Computed values

[r²SCAN] CaPb2MgO6 (calcium lead magnesium oxide) (R3): magnetic moment = 0.00 μB per formula unit
[LDA] tetragonal Mo5Si3 (I4/mcm): magnetic moment = 0.00 μB per formula unit
[r²SCAN] Zr3HgC2Sb2 (R-3m): magnetic moment = 0.00 μB per formula unit
[r²SCAN] NiGe2 (nickel germanide) (Pnnm): magnetic moment = 0.00 μB per formula unit
[r²SCAN] Ca2MgNP (Pmm2): magnetic moment = 0.00 μB per formula unit
[PBE0] LiMgVO4 (lithium magnesium vanadium oxide) (I-4): magnetic moment = 0.00 μB per formula unit
[r²SCAN] natisite-type Li2O5SiTi: magnetic moment = 0.00 μB per formula unit
[r²SCAN] At2Sn (P-3m1): magnetic moment = 0.00 μB per formula unit
[r²SCAN] K2Cu3FeS4 (potassium copper iron sulfide) (P4_2/nnm): magnetic moment = 0.00 μB per formula unit
[r²SCAN+rVV10] RbCuTe3 (rubidium copper telluride) (P2_1/c): magnetic moment = 0.00 μB per formula unit
[r²SCAN] BaAgCu3S3 (Cmcm): magnetic moment = 0.00 μB per formula unit
[r²SCAN] CaRhO3 (calcium rhodium oxide) (P6_322): magnetic moment = 0.00 μB per formula unit